[r2SCAN+SOC] Au2 Ca1 F12 (C2), hole carriers (remark: The holes are so heavy that they may hop rather than move in bands, which the calculation assumes): 300 K Seebeck coefficient when doped to 1e+18 carriers per cubic centimeter = 842 μV/K, 300 K Seebeck coefficient when doped to 1e+19 carriers per cubic centimeter = 644 μV/K, 300 K Seebeck coefficient when doped to 1e+20 carriers per cubic centimeter = 445 μV/K, 300 K Seebeck coefficient when doped to 1e+21 carriers per cubic centimeter = 247 μV/K
[r2SCAN+SOC] Ag1 In1 Se1 Te1 (I212121), free carriers (electrons) (remark: The undoped crystal's own electrons and holes change the coefficient by 10 μV/K or more up to 10¹⁸ per cm³ at 900 K, and the second set's often at heavier doping and lower temperature too. Those values hang on the gap, and on giving electrons and holes the same relaxation time. r2SCAN usually makes a gap too narrow. HSE06 gives these bands a gap of 0.81 eV): 300 K Seebeck coefficient when doped to 1e+18 carriers per cubic centimeter = -157 μV/K, 300 K Seebeck coefficient when doped to 1e+19 carriers per cubic centimeter = -53 μV/K